| Crystal | Symmetry | Method | Heat of formation [eV/atom] |
|---|---|---|---|
| HfNbCr4 | F-43m | r2SCAN | 0.1 |